tetragonal ordered K0.5Li0.5F (P4/nmm) by HSE06 => computed band gap 8.90 eV
orthorhombic CsInSBr2 (Pnma) by an optimally tuned hybrid with spin-orbit coupling => computed band gap 4.52 eV
orthorhombic LiCuMnS2 (Fdd2) by r2SCAN => volume 17.7 Å³/atom
monoclinic MgGa2Br8 (C2/m) by r2SCAN+rVV10 => density 3.96 g/cm³, energy above competing phases 7 meV/atom, cohesive energy 2.93 eV/atom
trigonal Fe4NiP (P-3m1), double counting: fixed, kelvin: 600 by PBEsol+DMFT at 600 K with a fixed double counting => magnetic ions' share of the states at the poorer edge of the gap by DMFT, taken as 0 if there is no gap or a wide band sets it 0.0 %
cubic strontium iron rhenium oxide by r2SCAN+U => largest atomic moment 3.86 μB, magnetisation 0.28 T, size of the spin polarisation at Fermi level 100 %, lead of parallel spins over the best other order 32 meV per magnetic atom; vs lab value: Sr2FeReO6 (double perovskite, I4/m): saturation moment per atom = 0.26 μB (4.2 K, at 5 T)
NaCrSe2 (R-3m) by r2SCAN+rVV10, averaged at 300 K => mean hole mass 2.10 mₑ
triclinic AgPb2Au3S4 (P-1) by HSE06 => computed least direct gap 1.79 eV
MgCN2 (R-3m), +2.4% biaxial strain in the (0001) plane, other dimensions held by HSE06@PBE => computed smallest direct gap 5.668 eV
HfMoSb (I4/mmm) by r2SCAN => net magnetic moment 0.00 μB/atom
monoclinic KB2PO6 (Cc) by HSE06 => computed band gap 8.03 eV
tetragonal ordered Rb0.8Li0.2Cl (P4/m), element: Li by PBEsol, harmonic => lowest optical phonon at Γ (negative if imaginary) by PBEsol 43 cm⁻¹, highest phonon at Γ without the LO shift by PBEsol 255 cm⁻¹, lowest phonon among the waves that double the cell (negative if imaginary) by PBEsol 24 cm⁻¹, most imaginary phonon (negative, or 0 if there is none) by PBEsol 0 cm⁻¹, top of the phonon spectrum by PBEsol 299 cm⁻¹, mean phonon frequency by PBEsol 111 cm⁻¹
rhombohedral yttrium orthoscandate (R32), N incorporated on the O sublattice (NO) (site 1 of 2), 1 of 18 replaced by r2SCAN => lattice constant a 5.598 Å, lattice constant c 14.65 Å, mean distance from the doped site to its 4 nearest neighbours 2.309 Å, change in volume per atom 0.817 %
monoclinic Ba(OH)2·H2O (Pm) by HSE06 => computed band gap 6.12 eV
monoclinic KSc2InS4 (P2/m) by HSEsol => computed least direct gap 1.52 eV, density 3.49 g/cm³, energy above competing phases 40 meV/atom
Ca2IrSiI (R3m), wavelength: 633, thickness: 10 by r2SCAN, from the optical spectrum => plasma energy of the free electrons 4.14 eV